{"compound": "Al₅Zn₆Ag", "space_group": "#12", "method": "r2SCAN", "elastic constant (C11) [GPa]": 124, "elastic constant (C12) [GPa]": 81.3, "elastic constant (C13) [GPa]": 75.9, "elastic constant (C22) [GPa]": 128, "elastic constant (C23) [GPa]": 52.6, "elastic constant (C33) [GPa]": 144}